DFT results

At the GFN1-xTB (tight binding) level, monoclinic CGeSi [#8] shows a volume of the unit cell of 182.8 Å³ and a number of formula units Z of 4.